First-principles data

Calculations on C15 LaPt2 in Fd-3m with r2SCAN meta-GGA yield a conventional cell volume (24 atoms) of 481.2 Å³.

With r2SCAN meta-GGA, we obtain for LiCu2AgZrSe4 in P-42m a unit cell volume of 208.0 Å³, a number of atoms in the cell of 9 and a volume per atom of 23.11 Å³.

Calculations on FeTaO4 (iron(III) tantalate) in F222, no. 22 with DFT (PBEsol) yield a volume of the unit cell of 292.1 Å³ and a number of formula units Z of 4.

With RPBE+D3, we obtain for CuAg2ClBr2 in P3m1, no. 156 a cell volume of 131.3 Å³ and a number of atoms in the cell of 6.

Calculations on BaCs2Sb in F-43m, no. 216 with r2SCAN meta-GGA yield a cell volume V (Z = 4) of 693.4 Å³ and a volume per atom of 43.34 Å³.

Calculations on infinite-layer SrCuO2 in P4/mmm with DFT (PBEsol) yield a unit-cell volume (Z = 1) of 52.06 Å³.

Calculations on Sc2AsSb in C2/m, no. 12 with HSEsol+SOC yield a unit cell volume of 176.8 Å³ and a number of formula units Z of 2.

With r2SCAN meta-GGA, we obtain for TaNb7O12 in R3 a unit cell volume (hexagonal axes, 60 atoms) of 820.0 Å³.

With r2SCAN meta-GGA, we obtain for GaCo2Fe in Cmmm, no. 65 a unit cell volume of 185.5 Å³ and a number of atoms in the cell of 16.

Calculations on PaLiRbS3 in Cmcm, no. 63 with r2SCAN+rVV10 yield a cell volume V of 617.0 Å³, a number of atoms in the cell of 24 and a volume per atom of 25.71 Å³.

Calculations on GeS2 (germanium disulfide) in C2, no. 5 with HSE06 hybrid DFT yield a cell volume of 2604 Å³ and a number of formula units Z of 16.

With DFT-LDA, we obtain for W2F5 in C2/c, no. 15 a cell volume V of 357.0 Å³ and a number of formula units Z of 4.

Calculations on Hf4YN5 in I4/m, no. 87 with r2SCAN meta-GGA yield a conventional cell volume of 241.4 Å³, a number of atoms in the cell of 20 and a volume per atom of 12.07 Å³.

Calculations on Ge2N2O in Cmc21, no. 36 with SevenNet-l3i5 (machine-learned potential) yield a unit-cell volume (20 atoms) of 284.0 Å³.

With r2SCAN meta-GGA, we obtain for hexagonal InFeO3 a volume of the unit cell (10 atoms) of 117.4 Å³.

Calculations on ZrLaBa2O6 in C2/m, no. 12 with MACE-MPA-0 (machine-learned potential) yield a unit-cell volume of 346.6 Å³, a number of formula units Z of 2 and a volume per atom of 17.33 Å³.

With SevenNet-0 (machine-learned potential), we obtain for MnTiBa2Se6 in P-3m1, no. 164 (remark: not the ground state) a cell volume (10 atoms) of 267.2 Å³.

With PET-OMat-S (machine-learned potential), we obtain for CdAu4Sb3 in Cmmm, no. 65 a unit cell volume of 376.5 Å³ and a number of atoms in the cell of 16.

With r2SCAN meta-GGA, we obtain for calcite-type strontium carbonate in R-3c, no. 167 a cell volume V (hexagonal axes) of 434.0 Å³ and a number of formula units Z of 6.

Calculations on AlRu2Zr2Sc4 in Immm, no. 71 with r2SCAN meta-GGA yield a cell volume (Z = 4) of 745.6 Å³.

Calculations on C12H8MnN4S2 in C2/c, no. 15 with r2SCAN+rVV10 yield a unit cell volume of 1257 Å³ and a number of atoms in the cell of 108.

With SevenNet-0 (machine-learned potential), we obtain for GaIn2La6Ge in F222, no. 22 a cell volume (Z = 4) of 1224 Å³.

Calculations on RuCeB2 in Pnma, no. 62 with r2SCAN meta-GGA yield a cell volume of 204.8 Å³, a number of formula units Z of 4 and a volume per atom of 12.80 Å³.

Calculations on Ta2NbC3 in P-3m1 with SevenNet-0 (machine-learned potential) yield a cell volume V of 67.95 Å³ and a number of atoms in the cell of 6.

With PET-MAD-S 1.6 (machine-learned potential), we obtain for Sr3S2Se in P-3m1, no. 164 a cell volume V of 172.0 Å³ and a number of formula units Z of 1.

Calculations on CuGe2P3 in Imm2, no. 44 with PET-OMAD-S (machine-learned potential) yield a volume of the conventional unit cell of 227.6 Å³ and a number of formula units Z of 2.

Calculations on AgYBaSTe2 in Cmcm, no. 63 with PET-OMAD-S (machine-learned potential) yield a unit cell volume of 673.8 Å³, a number of formula units Z of 4 and a volume per atom of 28.08 Å³.

Calculations on SnCaLa2O6 in R-3, no. 148 with PET-OMAD-S (machine-learned potential) yield a unit-cell volume (hexagonal axes) of 436.7 Å³ and a number of atoms in the cell of 30.

Calculations on TiTa3C in P21/m with r2SCAN meta-GGA yield a cell volume of 311.0 Å³ and a number of atoms in the cell of 20.

Calculations on W2NbCN2 in Pm with r2SCAN meta-GGA yield a unit cell volume (6 atoms) of 67.22 Å³ and a volume per atom of 11.20 Å³.

Calculations on PbI4 (lead(IV) iodide) in P-43m, no. 215 with r2SCAN+D3(BJ) yield a unit-cell volume (5 atoms) of 224.4 Å³.

With DFT (PBEsol), we obtain for beta1-potassium hexafluorouranate(IV) a volume of the conventional unit cell (9 atoms) of 136.7 Å³.